According to r²SCAN+rVV10, cubic BTO has a unit cell volume of 63.16 Å³ and a number of formula units Z of 1.

At the r²SCAN+U level, Fe2TiO5 (C2/c) shows a unit cell volume (Z = 4) of 335.7 Å³ and a volume per atom of 10.49 Å³.

At the revPBE+D3(BJ) level, cubic cadmium selenide (F-43m) shows a unit cell volume of 226.8 Å³, a number of formula units Z of 4 and a volume per atom of 28.35 Å³.

At the r²SCAN level, Ti5Rh3 (P4/mmm) shows a unit cell volume of 121.3 Å³ and a number of formula units Z of 1.

According to vdW-DF-cx, K2NaLiS2 (P-4m2) has a unit cell volume of 142.9 Å³ and a number of formula units Z of 1.

At the SG4 level, Sc3AsS (P21/m) shows a unit cell volume (Z = 2) of 196.9 Å³ and a volume per atom of 19.69 Å³.

At the r²SCAN level, Ti4OS7 (P2_1/m) shows a unit cell volume (Z = 2) of 470.4 Å³.

At the PBEsol level, BST50 (BaSrTi2O6) (Fm-3m) shows a unit cell volume of 488.5 Å³, a number of atoms in the cell of 40 and a volume per atom of 12.21 Å³.

At the PBEsol level, InNaO (P4/mmm) shows a unit cell volume of 49.84 Å³ and a number of atoms in the cell of 3.

According to PBE, PtCo2GaAl2 (Cmmm) has a unit cell volume (12 atoms) of 154.6 Å³.

According to PBEsol, Rh4Bi4Se3S (R3) has a unit cell volume (hexagonal axes) of 729.5 Å³ and a number of atoms in the cell of 36.

At the MACE-MPA-0 (machine-learned potential) level, TaGe (Cmcm) (remark: doubtful: it relaxed to a cell whose proportions differ from the given one's by over 8%) shows a unit cell volume (Z = 4) of 133.6 Å³.

According to TPSS, HfAl2Si (I-4m2) has a unit cell volume of 128.5 Å³ and a number of atoms in the cell of 8.

According to r²SCAN+D3(BJ)-ATM, CdHfZn4 (P6/mmm) has a unit cell volume of 98.62 Å³ and a number of formula units Z of 1.

At the PBEsol level, V2Zn5In (C222) shows a unit cell volume (Z = 2) of 242.3 Å³ and a volume per atom of 15.15 Å³.

According to PBEsol, ZrTa5Ru8Ga2 (P2/m) has a unit cell volume (Z = 1) of 241.2 Å³.

According to r²SCAN, InAlO3 (Pna2_1) has a unit cell volume (40 atoms) of 452.8 Å³.

At the PBEsol level, Bi2RuAlO6 (R-3) shows a unit cell volume (hexagonal axes, Z = 3) of 344.3 Å³ and a volume per atom of 11.48 Å³.

At the r²SCAN+D3(BJ)-ATM level, Tl2Ti2O7 (C2/m) shows a unit cell volume of 319.0 Å³ and a number of formula units Z of 2.

According to r²SCAN+rVV10, Tl2TeI6 (P2_1/c) has a unit cell volume of 721.3 Å³ and a number of formula units Z of 2.

At the r²SCAN+U+rVV10 level, Na3MoBr8 (C222) shows a unit cell volume (Z = 2) of 715.9 Å³ and a volume per atom of 29.83 Å³.

According to r²SCAN, RbKCu2H4 (F-43m) has a unit cell volume (32 atoms) of 451.7 Å³.

According to PET-OMat-S (machine-learned potential), Hf2NbRu2Cu (P4mm) has a unit cell volume (Z = 1) of 99.31 Å³ and a volume per atom of 16.55 Å³.

At the r²SCAN level, Ga4BSb5 (Imm2) shows a unit cell volume (20 atoms) of 528.4 Å³.

At the HSE06+D3 level, C14H18Au2Cl4N2 (C2/m) shows a unit cell volume of 916.2 Å³, a number of atoms in the cell of 80 and a volume per atom of 11.45 Å³.

According to r²SCAN, YMg2As2 (P-3m1) has a unit cell volume (5 atoms) of 111.2 Å³ and a volume per atom of 22.23 Å³.

According to MS0, BeNaAgSnSe4 (I-4) has a unit cell volume of 404.3 Å³ and a number of formula units Z of 2.

According to r²SCAN, CsZnCdBO3Cl2 (R3) has a unit cell volume (hexagonal axes, Z = 3) of 676.2 Å³.

According to r²SCAN, η-Ti3N2 (R-3m) has a unit cell volume (hexagonal axes, Z = 3) of 167.2 Å³.

At the SevenNet-0 (machine-learned potential) level, Tl2LiFeF6 (P-3m1) shows a unit cell volume of 162.6 Å³ and a number of atoms in the cell of 10.

According to r²SCAN, ZrTa4B10 (R-3m) has a unit cell volume (hexagonal axes) of 431.6 Å³, a number of atoms in the cell of 45 and a volume per atom of 9.590 Å³.

According to r²SCAN, CrMn5Ru2 (C2) has a unit cell volume of 219.5 Å³, a number of formula units Z of 2 and a volume per atom of 13.72 Å³.